Q: What does r2SCAN give for CoGd3 in Pnma?
A: The formation energy from the elements is -0.01 eV/atom.

Q: What does LDA give for Cs2HgP2Rb2 in R-3m (remark: doubtful: it includes the strain energy of another functional's geometry)?
A: The formation energy from the elements is -0.38 eV/atom.

Task: estimate the r2SCAN+rVV10 result for Ag3Br8Na4 in C2/m.
Answer: formation energy from the elements -1.11 eV/atom

Task: estimate the r2SCAN+U result for AgF6KNi2 in P4/mmm.
Answer: formation energy from the elements -2.26 eV/atom

Q: What does r2SCAN give for InPt2Y in Amm2?
A: The formation energy from the elements is -1.02 eV/atom.

Task: estimate the r2SCAN result for Ag6F12Si in R-3.
Answer: formation energy from the elements -1.82 eV/atom

Q: What does r2SCAN+rVV10 give for Mg3MnSe4 in P-43m?
A: The formation energy from the elements is -1.30 eV/atom.

Q: What does vdW-DF-cx give for ZnAs2 in P21/c?
A: The formation energy from the elements is -0.10 eV/atom.
In experiments on it, the formation enthalpy is -7.6 kcal/mol (298 K).